DFT results

With hybrid DFT (HSE06), we obtain for ZnMgO<sub>2</sub> (I4<sub>1</sub>/amd, no. 141) a unit cell volume of 152.4 Å³ and a number of atoms in the cell of 16.
With DFT (PBEsol), we obtain for Zr<sub>3</sub>AgC<sub>2</sub> (P6<sub>3</sub>/mmc, no. 194) a unit cell volume of 185.5 Å³ and a number of atoms in the cell of 12.
Calculations on AlCo<sub>6</sub>Fe<sub>5</sub> (Immm, no. 71) with DFT (r2SCAN) yield a unit cell volume of 274.8 Å³ and a number of formula units Z of 2.
Calculations on Nb<sub>3</sub>NiS<sub>6</sub> (P6<sub>3</sub>22, no. 182) with DFT (r2SCAN) yield a unit cell volume (20 atoms) of 348.6 Å³.
Calculations on InKS (Cmcm, no. 63) with PET-MAD-S 1.6 (machine-learned potential) yield a unit cell volume of 344.1 Å³, a number of formula units Z of 4 and a volume per atom of 28.68 Å³.
With DFT (LDA), we obtain for Ni<sub>2</sub>Cr<sub>3</sub> (P4/mmm, no. 123) (remark: doubtful: it relaxed to a cell whose proportions differ from the given one's by over 8%) a unit cell volume (Z = 2) of 107.0 Å³.
Calculations on AuPtMgGd<sub>3</sub> (P3m1, no. 156) with DFT (r2SCAN) yield a unit cell volume of 143.5 Å³ and a number of atoms in the cell of 6.
With PET-OMat-S+D3(BJ) (machine-learned potential), we obtain for Al<sub>2</sub>AsSb (P3m1, no. 156) a unit cell volume of 310.5 Å³ and a number of atoms in the cell of 12.
With DFT (PBE), we obtain for CTiO4 (F-43m) a unit cell volume (Z = 4) of 400.3 Å³.
Calculations on Mg<sub>3</sub>CaSe<sub>4</sub> (Cm, no. 8) with DFT (r2SCAN) yield a unit cell volume of 454.0 Å³ and a number of atoms in the cell of 16.
Calculations on Ga<sub>3</sub>AlLa<sub>4</sub> (Cm, no. 8) with DFT (PBEsol) yield a unit cell volume of 430.2 Å³, a number of formula units Z of 2 and a volume per atom of 26.89 Å³.
Calculations on Sc<sub>4</sub>PSe<sub>3</sub> (I4/mmm, no. 139) with DFT (r2SCAN) yield a unit cell volume (16 atoms) of 320.1 Å³.
Calculations on RhPdLiF<sub>6</sub> (P-31c, no. 163) with DFT (r2SCAN) yield a unit cell volume (Z = 2) of 211.9 Å³.
Calculations on VNb<sub>3</sub>Se<sub>8</sub> (P-6m2, no. 187) with r²SCAN+rVV10 yield a unit cell volume of 263.3 Å³ and a number of atoms in the cell of 12.
With DFT (PBEsol), we obtain for CoMnF<sub>4</sub> (Cmmm, no. 65) (remark: not the ground state) a unit cell volume (12 atoms) of 146.7 Å³.
With BEEF-vdW, we obtain for Pb2CdSnS4 (P4mm) a unit cell volume (8 atoms) of 208.1 Å³ and a volume per atom of 26.01 Å³.
With optB86b-vdW, we obtain for Si2CGe (Pmm2) a unit cell volume (4 atoms) of 62.69 Å³ and a volume per atom of 15.67 Å³.
Calculations on delafossite AlAuO<sub>2</sub> (R-3m, no. 166) with DFT (r2SCAN) yield a unit cell volume (hexagonal axes, 12 atoms) of 133.4 Å³.
With PBE+D3(BJ), we obtain for MoWS<sub>4</sub> (P-6m2, no. 187) a unit cell volume (6 atoms) of 104.2 Å³.
Calculations on CoBaTeO<sub>6</sub> (P312, no. 149) with r²SCAN+U yield a unit cell volume of 129.6 Å³ and a number of atoms in the cell of 9.
With MS-B86bl, we obtain for AlGaHf<sub>2</sub> (Fm-3m, no. 225) a unit cell volume of 296.9 Å³ and a number of formula units Z of 4.
Calculations on SnInCo<sub>3</sub>S<sub>2</sub> (R-3m, no. 166) with DFT (PBEsol) yield a unit cell volume (hexagonal axes, Z = 3) of 315.6 Å³.
Calculations on RuZr<sub>2</sub>Ge (P2<sub>1</sub>/m, no. 11) with SevenNet-0 (machine-learned potential) yield a unit cell volume (Z = 2) of 152.4 Å³ and a volume per atom of 19.05 Å³.
Calculations on iron(II) oxide (FeO) (I4/mmm, no. 139) with r²SCAN+U yield a unit cell volume of 41.52 Å³, a number of formula units Z of 2 and a volume per atom of 10.38 Å³.